{"compound": "Hf₂ZrSi₂", "space_group": "No. 26", "method": "r2SCAN", "conventional cell volume (10 atoms) [Å³]": 182.1, "volume per atom [Å³]": 18.21}
{"compound": "K5P3O10", "space_group": "C2/c", "method": "r²SCAN+rVV10", "conventional cell volume (72 atoms) [Å³]": 1198, "volume per atom [Å³]": 16.64}
{"compound": "HfNbNi₆", "space_group": "No. 187", "method": "r2SCAN", "conventional cell volume [Å³]": 98.40, "number of atoms in the cell": 8}
{"compound": "NaRhS2", "space_group": "R-3m", "method": "LDA", "conventional cell volume (hexagonal axes, 12 atoms) [Å³]": 201.4, "volume per atom [Å³]": 16.78}
{"compound": "CsRbSc2Se4", "space_group": "C2/m", "method": "PBE", "conventional cell volume [Å³]": 463.9, "number of formula units Z": 2}
{"compound": "chromium gallium carbide (Cr₂GaC)", "space_group": "No. 194", "method": "PBE+D3", "conventional cell volume [Å³]": 86.96, "number of atoms in the cell": 8}
{"compound": "Si₃C", "space_group": "No. 12", "method": "r2SCAN", "conventional cell volume [Å³]": 239.2, "number of atoms in the cell": 16}
{"compound": "sodium bismuth sulfide (NaBiS₂)", "space_group": "No. 141", "method": "HSE06+D3", "conventional cell volume (16 atoms) [Å³]": 352.6}
{"compound": "Sn₃Si₅", "space_group": "No. 115", "method": "PET-OMAD-S (machine-learned potential)", "conventional cell volume [Å³]": 199.9, "number of formula units Z": 1}
{"compound": "SnTaN₂", "space_group": "No. 194", "method": "r2SCAN", "conventional cell volume [Å³]": 109.9, "number of atoms in the cell": 8, "volume per atom [Å³]": 13.74}
{"compound": "Ni2PdSe6", "space_group": "C2/m", "method": "r²SCAN+rVV10", "conventional cell volume [Å³]": 336.2, "number of formula units Z": 2}
{"compound": "InAlSb2", "space_group": "R3m", "method": "PET-OMat-S (machine-learned potential)", "conventional cell volume (hexagonal axes) [Å³]": 399.0, "number of formula units Z": 3}
{"compound": "TmV17B36", "space_group": "P6/mmm", "method": "r2SCAN", "conventional cell volume [Å³]": 429.3, "number of formula units Z": 1}
{"compound": "tin sesquioxide (Sn₂O₃)", "space_group": "No. 14", "method": "HSEsol", "conventional cell volume [Å³]": 293.0, "number of atoms in the cell": 20, "volume per atom [Å³]": 14.65}
{"compound": "Na3VSSe3", "space_group": "R3m", "method": "HSE12s", "conventional cell volume (hexagonal axes) [Å³]": 1036, "number of formula units Z": 3, "volume per atom [Å³]": 43.16}
{"compound": "SnSi5", "space_group": "I-4m2", "method": "PBEsol", "conventional cell volume [Å³]": 265.6, "number of atoms in the cell": 12}
{"compound": "HfTiGe₂", "space_group": "No. 38", "method": "PBE", "conventional cell volume [Å³]": 142.2, "number of formula units Z": 2}
{"compound": "Ta₃ReOs₄B₂", "space_group": "No. 127", "method": "PBE", "conventional cell volume (Z = 2) [Å³]": 276.2}
{"compound": "TiNbBi", "space_group": "P4/nmm", "method": "SCAN+rVV10", "conventional cell volume (6 atoms) [Å³]": 116.2}
{"compound": "PdNi2ZnCd2", "space_group": "I4mm", "method": "r²SCAN+rVV10", "conventional cell volume [Å³]": 341.3, "number of atoms in the cell": 24, "volume per atom [Å³]": 14.22}
{"compound": "ZrTiSe₅S", "space_group": "No. 6", "method": "r²SCAN+D3(BJ)", "conventional cell volume [Å³]": 178.1, "number of formula units Z": 1}
{"compound": "C₃ClN", "space_group": "No. 11", "method": "r²SCAN+rVV10+SOC", "conventional cell volume (Z = 2) [Å³]": 169.4}
{"compound": "Rb2Ti4O9", "space_group": "C2/m", "method": "r2SCAN", "conventional cell volume [Å³]": 838.2, "number of atoms in the cell": 60}
{"compound": "NaAu4Zn2", "space_group": "I4/mmm", "method": "PBE", "conventional cell volume (14 atoms) [Å³]": 256.6}